First-principles data

DFT-r2SCAN predicts that the (40-1) surface of Sr4Nb5O15 in C2/m has an E_surf of 1.19 J/m². r2SCAN+rVV10 with HSE06 band edges gives a vacant Ba site in orthorhombic Ba₂MgBiSb in Cmc2₁ (Wyck. 4a, frac. coords. 0 0.03 0) an unpaired-electron count n_unp at a net charge of -1 of 1 and an unpaired-electron count n_unp at a net charge of -2 of 0.00. DFT-r2SCAN predicts that half-Heusler ZrIrAs in F4̄3m has a bulk modulus B0 of 170 GPa. DFT-r2SCAN predicts that the (001) surface of Hf2Te in C2/m (ending in HfTe over Te) has a surface relaxation Δz of the outer Hf atoms (relative to the slab center, outward positive) of -0.35 Å and a surface relaxation Δz of the outer Te atoms (relative to the slab center, outward positive) of 0.00 Å. r2SCAN+U predicts that tetragonal YPuO₄ in P4/mmm has a shortest Pu–O bond length of 2.27 Å and a shortest Y–O bond length of 2.34 Å. DFT-r2SCAN predicts that hexagonal LiSrPO₄ in P6₁ (T = 600 K) has a phonon thermal conductivity of 1.2 W/(m·K), an isotope-pure lattice thermal conductivity (LTC) of 1.2 W/(m·K), a lattice thermal conductivity κL for 100 nm grains of 1.1 W/(m·K), a lattice heat diffusivity of 0.40 mm²/s, a constant-volume volumetric heat capacity ρc_v of 2.87 MJ/(m³ K) and a heat-capacity-weighted anharmonic phonon linewidth as a percentage of frequency of 6.7. DFT-r2SCAN gives the (10-12) surface of Ti2CAs in P63/mmc an E_surf of 1.80 J/m². DFT-HSE06 predicts that orthorhombic Zr₂TiGeO₈ in Pmmm (remark: doubtful: it includes the strain energy of another functional's geometry) has an E_mix (ref. Zr₃GeO₈ and Ti₃GeO₈, both Pmmm) of 49.13 meV/atom. DFT-PBEsol gives orthorhombic Nb₃Ru₅Ni₄ in Pmmm ((100) biaxial strain, ε = -3%) a V/N of 12.8 Å3/atom. r2SCAN with spin–orbit coupling predicts that electron carriers in tetragonal AgZn₂AlSe₄ in I4̄2m has a maximum power factor divided by relaxation time at 300 K of 1.5 ×10¹⁰ W/(m K² s), a maximum power factor divided by relaxation time at 600 K of 4.1 ×10¹⁰ W/(m K² s) and a maximum power factor divided by relaxation time at 900 K of 7.4 ×10¹⁰ W/(m K² s). DFT-PBEsol predicts that orthorhombic Ti₅C₂N₃ in Immm ((001) biaxial strain, ε = -1.5%) has a V/N of 9.3 Å3/atom. r2SCAN+rVV10 with HSE06 band edges predicts that a cubic CdTe(110)/α-CaF₂(110) stack has an Ev(film) - Ev(substrate) of 4.80 eV and an Ec(film) - Ec(substrate) of -3.40 eV.